Calculated properties

Formula & Symmetry & Theory & Calculated E_gap [eV] \\
\hline
AsBrMgSr & R-3m, rhombohedral & HSE06 hybrid DFT & 2.49 \\